DFT results

Sc2Cu17 (P63/mmc, hexagonal) by r²SCAN => unit cell volume (Z = 2) 489.1 Å³
MgIrLi2 (P4/mmm) by HSE => unit-cell volume (Z = 1) 58.80 Å³, volume per atom 14.70 Å³
Ba3CaF8 (I4/mmm, tetragonal) by r²SCAN => unit cell volume 433.9 Å³, number of formula units Z 2
ScGe2 (Cmcm) by PET-OMAD-S (machine-learned potential) => conventional cell volume (Z = 4) 212.8 Å³
TiMoS5 (Pmn21, orthorhombic) by GGA-PBEsol => unit cell volume (Z = 2) 321.0 Å³
Ni3MnO4 (R-3m) by r2SCAN+U => unit-cell volume (hexagonal axes) 229.2 Å³, number of atoms in the cell 24
Zr7TiO4 (P3m1, trigonal) by GGA-PBEsol => cell volume V 183.3 Å³, number of formula units Z 1
stibioclaudetite (SbAsO3) by r2SCAN+D4 => cell volume V 322.0 Å³, number of atoms in the cell 20, volume per atom 16.10 Å³
Rb2KVO8 (I-42m, tetragonal) by GGA-PBEsol => cell volume V (24 atoms) 364.2 Å³
ScCo4Ge6 (I-42m) by r²SCAN => unit cell volume (Z = 2) 321.4 Å³
AgIrS2 (R-3m, rhombohedral) by r²SCAN => volume of the conventional unit cell (hexagonal axes, Z = 3) 235.3 Å³, volume per atom 19.61 Å³
CsZn4BiAs2 (P4/mmm, tetragonal) by HISS+SOC => conventional cell volume (8 atoms) 204.2 Å³, volume per atom 25.52 Å³